Within r2SCAN meta-GGA, Mn$_4$Fe$_2$Ga$_3$ [I4/mmm, No. 139] is found to have a magnetic moment per formula unit of 0.00 μB.
Within OFR2, L21 Rh$_2$MnGe (remark: in its own antiferromagnetic order) is found to have a magnetic moment per formula unit of 0.00 μB.
Within r2SCAN meta-GGA, Ge2Si2O7 [C2/c] is found to have a magnetic moment per formula unit of 0.00 μB.
K$_3$PbSb$_3$ [Cm, No. 8] was studied in r2SCAN+rVV10, where its magnetic moment per formula unit equals 0.00 μB.
Within r2SCAN+rVV10, Mg2Al2Te2S3 [P-3m1] is found to have a magnetic moment per formula unit of 0.00 μB.
Ba8ScRh7F40 [P-1] was studied in r2SCAN meta-GGA, where its magnetic moment per formula unit equals 0.00 μB.
VPtTe$_4$ [P2/m, No. 10] was studied in DFT-LDA (remark: other calculations of this phase find no net moment), where its magnetic moment per formula unit equals 1.52 μB.
Co$_2$NbTe$_3$ [P2$_1$/m, No. 11] was studied in r2SCAN+rVV10, where its magnetic moment per formula unit equals 0.00 μB.
Within LDA+U, Rb2MnF5 [P4/mmm] (remark: not the ground state) is found to have a magnetic moment per formula unit of 4.0 μB.
Within r2SCAN+rVV10, CrCs2SiN4 [F-43m, no. 216] is found to have a magnetic moment per formula unit of 0.00 μB.
Within r2SCAN meta-GGA, Na$_2$CdS$_2$ [Iba2, No. 45] is found to have a magnetic moment per formula unit of 0.00 μB.
ZrSiO$_4$ [Cmcm, No. 63] was studied in r2SCAN meta-GGA, where its magnetic moment per formula unit equals 0.00 μB.
NiAuCo$_3$In [P$\bar{6}$m2, No. 187] was studied in PBEsol+SOC (remark: another spin order may be lower), where its magnetic moment per formula unit equals 4.89 μB.
Within r2SCAN meta-GGA, Ce$_2$RuN$_3$ [Immm, No. 71] is found to have a magnetic moment per formula unit of 0.00 μB.
Within r2SCAN meta-GGA, PbZn$_{26}$S$_{27}$ [F$\bar{4}$3m, No. 216] is found to have a magnetic moment per formula unit of 0.00 μB.
Within DFT-LDA, Ti$_6$Zn$_4$AlCd [C2/m, No. 12] (remark: doubtful) is found to have a magnetic moment per formula unit of 0.00 μB.
Within r2SCAN meta-GGA, IrIn5 [I4/mcm] is found to have a magnetic moment per formula unit of 0.00 μB.
olivine-type LiCoPO$_4$ was studied in r2SCAN meta-GGA, where its magnetic moment per formula unit equals 0.00 μB.
Ru$_2$IrCo$_4$ [R3m, No. 160] was studied in vdW-DF-C09 (remark: another spin order may be lower), where its magnetic moment per formula unit equals 5.54 μB.
Within r2SCAN meta-GGA, Ti$_7$AlH$_2$ [Fm$\bar{3}$m, No. 225] is found to have a magnetic moment per formula unit of 0.00 μB.
Within r2SCAN+U, CaNi$_2$O$_4$ [Cmcm, No. 63] is found to have a magnetic moment per formula unit of 2.00 μB.
Na3O(CN) [R3m] was studied in r2SCAN meta-GGA, where its magnetic moment per formula unit equals 0.00 μB.
Within r2SCAN meta-GGA, Ni$_5$Si [Cmmm, No. 65] is found to have a magnetic moment per formula unit of 1.86 μB.
CoAg$_5$ [Cmmm, No. 65] was studied in r2SCAN+rVV10 (remark: not the ground state), where its magnetic moment per formula unit equals 1.95 μB.
BiTeBr [P3m1] was studied in r2SCAN+rVV10, where its magnetic moment per formula unit equals 0.00 μB.
BaSrLaFeO$_6$ [F$\bar{4}$3m, No. 216] was studied in DFT-LDA (remark: not the ground state), where its magnetic moment per formula unit equals 3.0 μB.
Sr$_{10}$Fe$_5$WMo$_4$O$_{30}$ [P$\bar{1}$, No. 2] was studied in r2SCAN+U, where its magnetic moment per formula unit equals 0.00 μB.
Within r2SCAN+U, GdCrVO$_6$ [Cc, No. 9] is found to have a magnetic moment per formula unit of 9.0 μB.
Co$_4$Mn$_3$Fe [Im$\bar{3}$m, No. 229] was studied in HSE06 hybrid DFT (remark: another spin order may be lower), where its magnetic moment per formula unit equals 21.30 μB.
IrV$_3$O$_9$ [C2/c, No. 15] was studied in r2SCAN+U, where its magnetic moment per formula unit equals 0.00 μB.
Within r2SCAN meta-GGA, RhSiS [P2$_1$/c, No. 14] is found to have a magnetic moment per formula unit of 0.00 μB.
Within r2SCAN meta-GGA, HfFeH [Pmma] (remark: another spin order may be lower) is found to have a magnetic moment per formula unit of 1.00 μB.